We ran r²SCAN+U on rhombohedral MgNi₇Sn₈(BO₃)₁₆ in R-3 (remark: the magnetic order is undecided) and found that its net magnetization is 0.03 μ_B/atom.